Computed values

| crystal | symmetry | case | method | remark | result | expt. |
|---|---|---|---|---|---|---|
| Ag2Cu2Cl5 | P21/m | - | r2SCAN+rVV10 | - | mh* (DOS) 2.0 m_e; effective density of states in the valence band at room temperature 7.3e+19 cm⁻³; VB1–VB2 splitting in the spin channel of the VBM 0.19 eV | - |
| BeMoF5 | C2/c | - | r2SCAN+U | - | n(Mo 4d) per atom summed over filled states 3.8; occupied Mo 4d band center relative to the valence band maximum -2.24 eV; n(F 2p) per atom summed over filled states 5.6; occupied F 2p band center relative to the valence band maximum -4.44 eV | - |
| chalcopyrite ZnSnP2 | I-42d, no. 122 | - | WC | - | computed VBM–CBM gap 0.85 eV | band gap = 1.66 eV (298 K, direct) |
| Ag2WSe4 | I-42m | - | r2SCAN+rVV10 | - | elastic shear modulus 14.3 GPa; elastic modulus 35.8 GPa; Poisson ratio (ν) 0.26; D_calc 6.38 g/cm³; hydrostatic bulk modulus 21.5 GPa; universal elastic anisotropy (AU) 1.2 | - |
| triclinic C16H16Cl2GaNO3 | P-1, no. 2 | - | r2SCAN+rVV10 | - | splitting of the top two valence bands 0.07 eV | - |
| trigonal Ge3Ga3Sb3Se2S | P31m, no. 157 | - | r2SCAN+D3(BJ) | - | enthalpy of formation -0.28 eV atom⁻¹ | - |
| tetragonal Li3Ac2InPb4 | P-4m2, no. 115 | - | r2SCAN meta-GGA | - | computed Eg^SOC 0.00 eV | - |
| tetragonal ZrTiPd | P4/mmm, no. 123 | - | DFT (PBEsol) | - | lowest Γ-point phonon frequency excluding acoustic modes (imaginary reported as negative) 87.77 cm⁻¹; ρab (phonon-limited, 300 K) 29.90 μΩ-cm; ρph(300 K) along c 40.65 μΩ-cm; EPC constant λ 0.492; electronic MFP λe (T = 300 K) 5.084 nm | - |
| rhombohedral Ca2Ti7O16 | R-3, no. 148 | electrons | r2SCAN with spin–orbit coupling | The electrons are so heavy that they may hop rather than move in bands, which the calculation assumes | Seebeck coefficient α for a doping density of 1e+18/cm³ at 600 K -857 μV/K; Seebeck coefficient α for a doping density of 1e+19/cm³ at 600 K -659 μV/K; Seebeck coefficient α for a doping density of 1e+20/cm³ at 600 K -460 μV/K; Seebeck coefficient α for a doping density of 1e+21/cm³ at 600 K -261 μV/K | - |
| monoclinic TlHCl2 | P21/m, no. 11 | - | SCAN+rVV10 | - | computed direct band gap 3.795 eV | - |
| monoclinic FeRuP4 | P2/m, no. 10 | - | r2SCAN meta-GGA | - | pressure derivative of the band gap -2.7 meV/GPa; computed volumetric deformation potential of the energy gap 0.51 eV; computed V(∂Eg^dir/∂V) -0.82 eV; hydrostatic bulk modulus 189 GPa | - |
| orthorhombic Fe5Co6Zn | Immm, no. 71 | - | r2SCAN meta-GGA | - | N(EF) 0.15 per eV per atom | - |
| triclinic Cs3Ag2HP4O14 | P-1, no. 2 | - | HSE06 hybrid DFT | - | computed VBM–CBM gap 2.41 eV | - |
| film of AlInAs2(100) (P-4m2) [zincblende (110)] on zinc selenide (110) (F-43m) | - | - | r2SCAN+rVV10 | not checked against measurements | ΔEv (AlInAs2 relative to ZnSe) 0.83 eV; ΔEc (AlInAs2 relative to ZnSe) 0.18 eV | - |
| trigonal ZnScNb2N5 | P3m1, no. 156 | - | r2SCAN meta-GGA | - | D_calc 5.70 g/cm³; ΔE vs. competing phases 88 meV per atom; atomization energy per atom 5.81 eV atom⁻¹; DOS at EF 0.14 per eV per atom | - |
| monoclinic Lu2PdPtSi2 | Pc, no. 7 | - | r2SCAN meta-GGA | - | enthalpy of formation -1.07 eV atom⁻¹ | - |